Simulation summary

Fd-3m YRh2(100) on Pnma CaSnO3(100) / r2SCAN+rVV10 / shortest interfacial contact distance: 2.12 angstrom / potential step due to the interface dipole: -1.49 eV
cubic ScPd3 (110) on cubic ZnSe (110) / r2SCAN+rVV10 / shortest interfacial contact distance: 2.60 angstrom / potential step due to the interface dipole: -0.896 eV